DFT results

SnF3 (space group P-1) was studied in r2SCAN+rVV10, where its electron occupation of the 5s subshell per tin atom equals 1.1, its centroid of the occupied Sn 5s PDOS (E_VBM = 0) equals -4.04 eV, its electron occupation of the 5p subshell per tin atom equals 0.7, its centroid of the occupied Sn 5p PDOS (E_VBM = 0) equals -4.64 eV, its electron occupation of the 2p subshell per fluorine atom equals 5.6 and its centroid of the occupied F 2p PDOS (E_VBM = 0) equals -4.20 eV.
InSbSe (space group Cm) (at 300 K) was studied in r2SCAN+rVV10, where its percentage ratio of third-order to harmonic forces under classical thermal sampling equals 18, its four-phonon percentage of the total scattering rate of heat-carrying phonons equals 16 and its coherence contribution to lattice thermal conductivity in percent equals 1.
Within r²SCAN, C15 TiCr₂ (-1.2% [111] uniaxial strain) is found to have an energy difference ΔE with respect to the unstrained lattice of 1.357 meV per atom and an axial stress under uniaxial loading (tensile positive) of -2.615 GPa.
RbPb3Br7 (space group C2/m) was studied in r2SCAN shifted to the HSE06 gap with spin–orbit coupling, where its nc(589 nm) equals 2.36, its refractive index at 589 nm normal to the bc plane equals 2.39 and its refractive index nb at 589 nm equals 2.60.